{"compound": "R-3m Bi2Te3(0001)/R-3m NaScO2(10-14) interface", "method": "r²SCAN+rVV10 with HSE06 band edges", "valence-band offset (Bi2Te3 minus NaScO2) [eV]": 0.788, "conduction-band offset (Bi2Te3 minus NaScO2) [eV]": -4.74}
{"compound": "C2/c Lu2SiO5(10-1)/F-43m InAs(110) interface", "method": "r²SCAN+rVV10 with HSE06 band edges", "valence-band offset (Lu2SiO5 minus InAs) [eV]": -2.89, "conduction-band offset (Lu2SiO5 minus InAs) [eV]": 3.34}
{"compound": "P4/nmm LaOF(001) on I4/mmm Ca4Bi2O(001)", "method": "r²SCAN+rVV10 with HSE06 band edges", "valence-band offset (LaOF minus Ca4Bi2O) [eV]": -4.08, "conduction-band offset (LaOF minus Ca4Bi2O) [eV]": 1.39}
{"compound": "Fm-3m MgS(100)/F-43m ZnTe(110) interface", "method": "r²SCAN+rVV10 with HSE06 band edges", "valence-band offset (MgS minus ZnTe) [eV]": -0.505, "conduction-band offset (MgS minus ZnTe) [eV]": 1.30}
{"compound": "P42/mnm TiO2(100)/Pbcm TlF(100) interface", "method": "r²SCAN+rVV10 with HSE06 band edges", "valence-band offset (TiO2 minus TlF) [eV]": -1.93, "conduction-band offset (TiO2 minus TlF) [eV]": -2.05}
{"compound": "F-43m AlP(110)/P-4m2 AlGaAs2(100) [zincblende (110)] interface", "method": "r²SCAN+rVV10 with dielectric-dependent hybrid r²SCAN band edges", "remark": "not checked against measurements", "valence-band offset (AlP minus AlGaAs2) [eV]": -1.02, "conduction-band offset (AlP minus AlGaAs2) [eV]": -0.33}
{"compound": "I-42d CuGaS2(110) on F-43m TiNiSn(110)", "method": "r²SCAN+rVV10 with HSE06 band edges", "valence-band offset (CuGaS2 minus TiNiSn) [eV]": -0.609, "conduction-band offset (CuGaS2 minus TiNiSn) [eV]": 0.979}
{"compound": "P-3m1 La2O3(0001)/Fm-3m CdF2(111) interface", "method": "r²SCAN+rVV10 with HSE06 band edges", "valence-band offset (La2O3 minus CdF2) [eV]": 1.77, "conduction-band offset (La2O3 minus CdF2) [eV]": 1.82}
{"compound": "F-43m AlSb(110)/I-42d CuInS2(110) interface", "method": "r²SCAN+rVV10 with HSE06 band edges", "valence-band offset (AlSb minus CuInS2) [eV]": 0.178, "conduction-band offset (AlSb minus CuInS2) [eV]": 0.544}
{"compound": "F-43m CdSe(110)/I41/amd TiO2(101) interface", "method": "r²SCAN+rVV10 with HSE06 band edges", "valence-band offset (CdSe minus TiO2) [eV]": 2.37, "conduction-band offset (CdSe minus TiO2) [eV]": 0.17}
{"compound": "Fm-3m LiCl(100)/F-43m CdTe(110) interface", "method": "r²SCAN+rVV10 with HSE06 band edges", "valence-band offset (LiCl minus CdTe) [eV]": -2.72, "conduction-band offset (LiCl minus CdTe) [eV]": 3.88}
{"compound": "F-43m GaP(110)/R-3m NaErS2(10-14) interface", "method": "r²SCAN+rVV10 with HSE06 band edges", "remark": "4f levels left out", "valence-band offset (GaP minus NaErS2) [eV]": 1.32, "conduction-band offset (GaP minus NaErS2) [eV]": 0.393}